Computed values

- BaPdAs (No. 187): r2SCAN+rVV10 energy above hull 0.0 meV/atom, cohesive energy 4.31 eV/atom, states at Fermi level 0.49 per eV per atom, unenhanced Sommerfeld coefficient 3.45 mJ/(mol K²), density 6.84 g/cm³